{"compound": "a-In0.39Ga0.35Zn0.26O1.37", "method": "r2SCAN+rVV10", "remark": "a learned potential made the glass; this method failed its lab check; its conductivities tend to be low", "κ at 300 K in the Allen-Feldman model [W m⁻¹ K⁻¹]": 0.782, "300 K thermal diffusivity [mm²/s]": 0.301}